Simulation summary

Within vdW-DF3-opt2, B4PAsSb2 in Amm2 is found to have a min. optical phonon freq. at Γ (imag. as negative) of 95.56 cm-1.
rhombohedral Be4LiP3 in R-3m was studied in r2SCAN shifted to the HSE06 gap, where its ordinary refractive index at 589 nm equals 3.17 and its real part of the refractive index for E ∥ c at 589 nm equals 3.27.
Within DFT-r2SCAN, monoclinic AgF11PdSn2 in C2/m is found to have an E_above_hull of 23 meV per atom, a cohesive energy per atom of 3.77 eV/atom, a density ρ of 4.88 g/cc and a formation energy per atom including spin-orbit coupling of -2.219 eV/atom.
Within r2SCAN+rVV10, monoclinic ClHRb in P2_1/c is found to have a mh* along b of 3.2 mₑ, a hole band mass in a direction inclined at 3° to [001] of 3.5 mₑ and an effective hole mass along a direction tilted 3° from the normal to the b–c plane of 21 mₑ.
Within DFT-r2SCAN, cubic Hf2IrMo in Fm-3m is found to have a Hf 5d partial density of states at the Fermi level per eV per Hf atom of 0.37, a Mo 4d partial density of states at the Fermi level per eV per Mo atom of 1.62 and an Ir 5d partial density of states at the Fermi level per eV per Ir atom of 0.58.
The (110) surface of monoclinic Ag3F7Pd in Cm (Ag termination above F, from the bulk band edges) was studied in DFT-r2SCAN, where its conduction band minimum below the vacuum level equals 6.43 eV.
hexagonal Al3CuPt2Zr3 in P-62m was studied in DFT-r2SCAN, where its Vzz at the Al nucleus equals -1.03 ×10²¹ V/m², its magnitude of e²qQ/h at the Al site equals 3.67 MHz and its highest NQR transition frequency for Al equals 1.10 MHz.
monoclinic KSe3Tl in P2_1/c was studied in DFT-r2SCAN, where its net magnetic moment μ equals 0.00 μB/atom.
triclinic BaO7S2 in P-1 was studied in DFT-r2SCAN, where its E_above_hull equals 14 meV per atom, its cohesive energy per atom equals 4.72 eV/atom and its density ρ equals 2.74 g/cc.
Within DFT (LDA), NiPd3 in Cmmm is found to have a N(E) within ~0.2 eV of EF of 1.763 states/eV per atom, an avg. Fermi velocity vF of 2.525 10⁵ m/s, a spin polarisation in the vicinity of the Fermi level of -53.07 % and a maximum atom-resolved spin moment of 0.905 Bohr magnetons.
Within r2SCAN+rVV10, tetragonal Bi2CdSn in P-4m2 is found to have a net magnetic moment μ of 0.00 μB/atom.
Within r2SCAN+rVV10, the (110) surface of Heusler Co2FeGe in Fm-3m is found to have a surface energy per unit area of 2.30 J/m2.
orthorhombic AlPt9Y2 in Cmmm was studied in DFT-r2SCAN, where its stiffness coefficient c44 equals 43.3 GPa, its stiffness coefficient c55 equals 80.3 GPa and its stiffness coefficient c66 equals 66.4 GPa.
Within r2SCAN+U and HSE06, tetragonal BaMnO4Sr in I4mm is found to have a stiffness coefficient c11 of 232 GPa, a stiffness coefficient c12 of 81.8 GPa, a stiffness coefficient c13 of 66.0 GPa, a stiffness coefficient c33 of 182 GPa, a stiffness coefficient c44 of 51.5 GPa and a stiffness coefficient c66 of 99.7 GPa.
glassy Si0.91Zr0.09OxNy (N/(N+O) = 0.39) was studied in r2SCAN+rVV10 (remark: a learned potential made the glass), where its 300 K min. thermal conductivity (Cahill-Pohl) equals 1.3 W m-1 K-1, its Cahill minimum lattice thermal conductivity κ_min at high temperature equals 1.6 W m-1 K-1, its compressional wave velocity equals 7.34 km s⁻¹ and its shear-wave velocity VS equals 4.22 km s⁻¹.
tetragonal Cl4Cs2I2Te in I4/m was studied in DFT-HSE06, where its theoretical band gap equals 2.34 eV.